DFT results

Ag1 As3 Ge2 (space group Cc)
functional: r²SCAN + SOC
remark: The undoped crystal's own electrons and holes change the coefficient by 10 μV/K or more up to 10²⁰ per cm³ at 300 K, up to 10²⁰ at 600 K and up to 10²¹ at 900 K, and the second set's often at heavier doping and lower temperature too. Those values, of which some even have their sign reversed, hang on the overlap, and on giving electrons and holes the same relaxation time. r2SCAN can close a real gap. HSE06 gives these bands no gap
undoped conductivity over relaxation time (third, 300 K): 14 ×10¹⁸ per Ω m s
undoped conductivity over relaxation time (third, 600 K): 15 ×10¹⁸ per Ω m s
undoped conductivity over relaxation time (third, 900 K): 16 ×10¹⁸ per Ω m s